| Formula | Symmetry | Method | Result |
|---|---|---|---|
| CsRbPdH4 | P-4n2 | r2SCAN | unit-cell volume (14 atoms) 321.0 Å³ |
| Ni2In2Bi | P3m1 | PBEsol | unit-cell volume (10 atoms) 190.5 Å³ |
| baddeleyite titanium dioxide | - | SevenNet-0 (machine-learned potential) | unit-cell volume (12 atoms) 119.1 Å³ |
| PbZnSeTe | P3m1 | PET-OMat-S (machine-learned potential) | unit-cell volume 135.2 Å³; number of formula units Z 1 |
| platinum sesquisulfide | R-3m | optB86b-vdW | unit-cell volume (hexagonal axes, Z = 6) 537.3 Å³ |
| strontium zirconate | Imma | PBE | unit-cell volume (Z = 4) 285.1 Å³ |
| CdMgS2 | Cm | PBEsol | unit-cell volume 377.8 Å³; number of formula units Z 4 |
| PdAu2Al6 | Immm | PBEsol | unit-cell volume (18 atoms) 319.0 Å³ |